Calculated properties

orthorhombic AlAuTiZn (space group Pmmm) by BLYP → unit cell volume (Z = 1) 67.30 Å³
trigonal GaLaN3Sc (space group P3m1) by PET-OMat-S (machine-learned potential) → unit-cell volume (Z = 1) 78.36 Å³